First-principles data

* BaAs (P-6m2): PBEsol volume of the unit cell 139.4 Å³, number of formula units Z 2